First-principles data

Zn8SSe7 (space group P3m1), neutral Zn vacancy (site 3 of 8), 48-atom cell, μi = μi(pure element) by r2SCAN -> ΔEf 3.7 eV
C2 BaTi2O5(10-1) on R-3m NaInSe2(10-14) by r2SCAN+rVV10 with HSE06 band edges -> valence band step from NaInSe2 to BaTi2O5 -0.92 eV, conduction band step from NaInSe2 to BaTi2O5 0.87 eV